Computed values

According to optB88-vdW, TiCoSi in P-62m has a cell volume V (9 atoms) of 118.0 Å³ and a volume per atom of 13.11 Å³. According to PBEsol, CsCl-type ErZn (remark: not the ground state) has a unit cell volume (Z = 1) of 43.10 Å³. At the rev-vdW-DF2 level, ordered MoOI3.5Cl0.5 in P1, #1 shows a unit cell volume (12 atoms) of 352.1 Å³ and a volume per atom of 29.34 Å³. At the PBEsol level, PbCdTe2 in P3m1 shows a unit-cell volume (Z = 1) of 157.9 Å³. According to PBEsol, Nb3GaN in Cmcm has a volume of the conventional unit cell (20 atoms) of 284.8 Å³. According to PBEsol, TiNbCSi in R3m has a cell volume V (hexagonal axes) of 159.8 Å³, a number of formula units Z of 3 and a volume per atom of 13.31 Å³. At the r2SCAN level, MgCuAg2 in I-4m2, #119 shows a unit cell volume of 127.8 Å³ and a number of formula units Z of 2. According to r2SCAN, ZnAl2HfN4 in P63mc, #186 has a unit-cell volume (Z = 2) of 179.8 Å³. According to PBEsol, ordered Hf0.5Ti0.5OS in Cmmm, #65 has a conventional cell volume of 182.4 Å³ and a number of atoms in the cell of 12. At the LDA level, GaP in P-6m2 shows a cell volume of 33.33 Å³, a number of formula units Z of 1 and a volume per atom of 16.66 Å³. According to rSCAN, A15 niobium-three-tin in Pm-3n, #223 has a conventional cell volume (Z = 2) of 148.6 Å³. According to TM, Hg2OTe in I-42d has a unit cell volume (Z = 4) of 396.0 Å³. According to GFN1-xTB (tight binding), GaAl2PAs2 in P3m1 has a cell volume of 133.0 Å³ and a number of atoms in the cell of 6. At the r2SCAN level, Sc3Ni2Ga9 in Immm shows a unit cell volume of 446.9 Å³ and a number of formula units Z of 2. According to PET-OMat-S (machine-learned potential), indium oxide fluoride (InOF) in Fddd, #70 has a volume of the conventional unit cell of 633.0 Å³ and a number of atoms in the cell of 48. According to r2SCAN+rVV10, C8H6N2O3S in P212121, #19 has a conventional cell volume of 820.8 Å³ and a number of formula units Z of 4.